According to r²SCAN, ErMgAg (P-62m) (remark: metallic, and in good metals electrons carry most of the heat) has a K/G of 3.28, a longitudinal wave velocity of 3.53 km s⁻¹, a transverse elastic wave velocity v_t of 1.64 km s⁻¹, a mean sound velocity v_m of 1.85 km s⁻¹, a Θ_D of 194 K and a κ_min of 0.47 W m-1 K-1.
At the r²SCAN level, scheelite-type SmAsO4 shows a K/G of 2.22, a longitudinal wave velocity of 6.18 km s⁻¹, a transverse elastic wave velocity v_t of 3.28 km s⁻¹, a mean sound velocity v_m of 3.66 km s⁻¹, a Θ_D of 473 K and a κ_min of 1.3 W m-1 K-1.